{"compound": "bcc molybdenum(111)/β-ZrMo2O8(20-1) interface", "method": "r2SCAN+rVV10 with HSE06 band edges", "remark": "this method failed a lab check: a barrier's change between two metals on one substrate", "n-type Schottky barrier [eV]": 0.50, "p-type Schottky barrier [eV]": 3.83}
{"compound": "tetragonal Pt3Ge(211)/rock-salt magnesium oxide (100) interface", "method": "r2SCAN+rVV10 with HSE06 band edges", "remark": "this method failed a lab check: a barrier's change between two metals on one substrate", "n-type Schottky barrier [eV]": 3.85, "p-type Schottky barrier [eV]": 2.84}
{"compound": "LaZn4 on AlN(10-10)", "method": "r2SCAN with HSE06 band edges", "remark": "this method failed its lab check", "n-type Schottky barrier [eV]": 2.36, "p-type Schottky barrier [eV]": 3.25}
{"compound": "F-terminated diamond(110)–titanium nitride interface", "method": "r2SCAN with HSE06 band edges", "remark": "this method failed its lab check", "n-type Schottky barrier [eV]": 0.25, "p-type Schottky barrier [eV]": 5.04}
{"compound": "monolayer GeS on PtTe2", "method": "r2SCAN+rVV10 with HSE06 band edges", "remark": "this method failed a lab check: a barrier's change between two contacts, against spectra", "n-type Schottky barrier [eV]": 1.16, "p-type Schottky barrier [eV]": 1.24}
{"compound": "cubic yttrium hexaboride (111)/orthorhombic germanium monosulfide (100) interface", "method": "r2SCAN+rVV10 with HSE06 band edges", "remark": "this method failed a lab check: a barrier's change between two metals on one substrate", "n-type Schottky barrier [eV]": 0.74, "p-type Schottky barrier [eV]": 0.95}
{"compound": "SiGe(110)–ScCo interface", "method": "r2SCAN with HSE06 band edges", "remark": "this method failed its lab check", "n-type Schottky barrier [eV]": 0.38, "p-type Schottky barrier [eV]": 0.66}
{"compound": "tetragonal molybdenum dioxide (001)/cubic calcium oxide (100) interface", "method": "r2SCAN+rVV10 with HSE06 band edges", "remark": "this method failed a lab check: a barrier's change between two metals on one substrate", "n-type Schottky barrier [eV]": 2.06, "p-type Schottky barrier [eV]": 3.26}
{"compound": "single-layer zirconium nitride chloride/ruthenium dioxide (110) interface", "method": "r2SCAN+rVV10 with HSE06 band edges", "remark": "this method failed a lab check: a barrier's change between two contacts, against spectra", "n-type Schottky barrier [eV]": 0.873, "p-type Schottky barrier [eV]": 2.01}
{"compound": "AlGaN2(000-1)–zirconium dodecaboride interface", "method": "r2SCAN with HSE06 band edges", "remark": "this method failed its lab check", "n-type Schottky barrier [eV]": 0.74, "p-type Schottky barrier [eV]": 3.44}
{"compound": "AlGaN2(10-10)–NbPt2 interface", "method": "r2SCAN with HSE06 band edges", "remark": "this method failed its lab check", "n-type Schottky barrier [eV]": 2.04, "p-type Schottky barrier [eV]": 2.14}
{"compound": "P substituting for Si at the Er3Si5(11-21)/Si(001) interface", "system": "areal density 1.69 × 10¹⁴ cm⁻²", "method": "r2SCAN", "remark": "a lone dopant may differ; an idealized interface; this method failed its lab check", "n-type SBH [eV]": 0.56, "Schottky barrier height to p-type material, φ_Bp [eV]": 0.22}